According to r2SCAN+rVV10 shifted to the HSE06 gap, GaSiPS [P3m1] has a theoretical excess of the optical onset over the energy gap of 1.09 eV, a direct absorption edge (α = 10 μm⁻¹) of 3.45 eV, an optical absorption coefficient for vertical transitions at a wavelength of 589 nm of 0.00 per μm and a η_max of an ideal 0.5 μm thick solar cell (direct transitions only) of 3.9 %. According to r2SCAN+rVV10, Sr2GeSe3 [C2/c] has a theoretical VBM–CBM gap of 2.42 eV. At the PBEsol level, Mn2Rh3Sb [P-3m1] ((0001)-plane biaxial strain: +1.5%) shows a ⟨σ∥⟩ (tension positive) of 5.156 GPa. According to r2SCAN, Mg5Nb3N8 [R-3m] has a plasma frequency of 3.13 eV, a Fermi velocity vF (rms) of 4.71 ×10⁵ m/s, a product of resistivity and mean free path of 24.4 ×10⁻¹⁶ Ω m², a lowest free-carrier plasma energy of 2.53 eV, a maximum plasma frequency of 3.39 eV and a best-axis ρλ of 21.6 ×10⁻¹⁶ Ω m². At the r2SCAN+U shifted to the HSE06 gap level, Li3NiFe3O8 [R-3m] shows a theoretical excess of the optical onset over the energy gap of 0.69 eV, a direct absorption edge (α = 10 μm⁻¹) of 3.39 eV, an optical absorption coefficient for vertical transitions at a wavelength of 589 nm of 0.00 per μm and a η_max of an ideal 0.5 μm thick solar cell (direct transitions only) of 6.5 %. At the r2SCAN shifted to the HSE06 gap level, Sr3MgSiN4 [Pnna] shows a refractive index n along [100] at λ = 589 nm of 2.31, a refractive index nb at 589 nm of 2.33 and a refractive index nc at 589 nm of 2.30. According to r2SCAN, AgSbSe [Pnma] has a volume of 29.5 A^3/atom. According to r2SCAN, La2Pd4ZnSb3 [P-4m2] has a plasma frequency of 3.86 eV, a Fermi velocity vF (rms) of 5.38 ×10⁵ m/s, a product of resistivity and mean free path of 18.6 ×10⁻¹⁶ Ω m², a lowest free-carrier plasma energy of 3.01 eV, a maximum plasma frequency of 4.22 eV and a best-axis ρλ of 15.3 ×10⁻¹⁶ Ω m².